Simulation summary

* MoC (molybdenum monocarbide) (space group #186): DFT (r2SCAN) volume of the conventional unit cell 95.54 Å³, number of formula units Z 4
* LiAlTe2 (space group I-42d): hybrid DFT (HSE06) volume of the conventional unit cell (Z = 4) 479.4 Å³, volume per atom 29.96 Å³
* Mn2OsSn (space group F-43m): hybrid DFT (HSE06) cell volume V 257.5 Å³, number of formula units Z 4
* YRu2B2 (space group I4/mmm): SevenNet-l3i5 (machine-learned potential) conventional cell volume 142.4 Å³, number of atoms in the cell 10
* N-niobium pentoxide (space group #12): HISS cell volume (112 atoms) 1549 Å³
* Ni2CuIn4 (space group R-3m): DFT (PBEsol) cell volume (hexagonal axes, Z = 3) 386.8 Å³
* BiLa2Te (space group #166): DFT (PBEsol) cell volume (hexagonal axes) 407.7 Å³, number of atoms in the cell 12
* AgAlMo8Nb4Ti2 (space group #12): PET-OMat-S (machine-learned potential) unit cell volume 524.7 Å³, number of atoms in the cell 32
* full-Heusler SnHfRu2: r2SCAN+D3 volume of the unit cell (16 atoms) 259.4 Å³, volume per atom 16.21 Å³
* w-boron nitride: rev-vdW-DF2 volume of the unit cell (Z = 2) 23.79 Å³, volume per atom 5.948 Å³
* ScOF (scandium oxyfluoride) (space group #166): hybrid DFT (HSE06) unit cell volume (hexagonal axes, Z = 6) 195.1 Å³, volume per atom 10.84 Å³
* W2CoIr5 (space group Amm2): DFT (r2SCAN) unit cell volume 225.6 Å³, number of atoms in the cell 16